Calculated properties

With r²SCAN, we obtain for LaPt4B in P6/mmm a shortest Pt–B distance of 2.21 angstrom, a distance between nearest platinum atoms of 2.75 angstrom and a shortest La–Pt distance of 3.15 angstrom. Calculations on V4Mo2Ge3C3 in C2/c, no. 15 with r²SCAN yield a shortest V–C distance of 2.03 angstrom, a shortest Mo–C distance of 2.11 angstrom and a shortest V–Ge distance of 2.60 angstrom. With r²SCAN, we obtain for YZr2As3 in Immm, no. 71 a shortest Zr–As distance of 2.74 angstrom and a shortest Y–As distance of 2.79 angstrom. With r2SCAN+rVV10, we obtain for BaMgS2 in Pmmn, no. 59 a shortest Mg–S distance of 2.47 angstrom and a shortest Ba–S distance of 3.09 angstrom. With r2SCAN+rVV10, we obtain for C12H13N3O6 in P21, no. 4 a shortest C–O distance of 1.40 angstrom. With r²SCAN, we obtain for Au2BiP2 in C2/m a distance between nearest phosphorus atoms of 2.21 angstrom, a shortest Au–P distance of 2.36 angstrom and a shortest Bi–P distance of 2.72 angstrom. With r2SCAN+rVV10, we obtain for C12H15NOS in P-1, no. 2 a shortest H–N distance of 1.03 angstrom, a shortest C–H distance of 1.08 angstrom, a shortest C–O distance of 1.25 angstrom, a shortest C–N distance of 1.35 angstrom, a distance between nearest carbon atoms of 1.38 angstrom and a shortest C–S distance of 1.76 angstrom. Calculations on PdAu2Te4 in Imma with r2SCAN+rVV10 yield a shortest Pd–Te distance of 2.68 angstrom and a shortest Au–Te distance of 2.70 angstrom. Calculations on Ba2Au5In3 in P-4m2, no. 115 with r²SCAN yield a shortest Au–In distance of 2.69 angstrom, a distance between nearest gold atoms of 2.82 angstrom, a distance between nearest indium atoms of 2.86 angstrom and a shortest Ba–Au distance of 3.49 angstrom. With r²SCAN, we obtain for MnZn6Ga2 in C2/m, no. 12 a distance between nearest zinc atoms of 2.68 angstrom and a shortest Mn–Ga distance of 2.71 angstrom. With r²SCAN, we obtain for MgPd6In3 in P21/m, no. 11 a shortest Mg–Pd distance of 2.66 angstrom, a shortest Pd–In distance of 2.69 angstrom and a distance between nearest palladium atoms of 2.80 angstrom. Calculations on KVSbI6 in P312, no. 149 with r2SCAN+U+rVV10 yield a shortest V–I distance of 2.87 angstrom, a shortest Sb–I distance of 3.03 angstrom and a shortest K–I distance of 3.43 angstrom. Calculations on CsCmMo2O8 in Pccm, no. 49 with r²SCAN yield a shortest Mo–O distance of 1.72 angstrom, a dNN(Cm–O) of 2.37 angstrom and a shortest Cs–O distance of 3.13 angstrom. With r²SCAN, we obtain for Ca2Ag3TaO6 in C2/m, no. 12 a shortest Ta–O distance of 2.00 angstrom, a shortest Ag–O distance of 2.06 angstrom and a shortest Ca–O distance of 2.33 angstrom. Calculations on CoGaCrO4 in P4122, no. 91 with r2SCAN+U yield a shortest Ga–O distance of 1.86 angstrom, a shortest Cr–O distance of 1.99 angstrom and a shortest Co–O distance of 2.08 angstrom. With r2SCAN+rVV10, we obtain for C12H17Cl2NO4 in P-1, no. 2 a shortest H–O distance of 0.99 angstrom, a shortest H–N distance of 1.04 angstrom, a shortest C–H distance of 1.09 angstrom, a shortest C–O distance of 1.22 angstrom, a distance between nearest carbon atoms of 1.36 angstrom and a shortest C–Cl distance of 1.72 angstrom.